DFT results

Calculations on orthorhombic caustic soda with rev-vdW-DF2 yield an energy cost of exfoliation per unit area (ΔE_exf) of 14.2 meV/Å².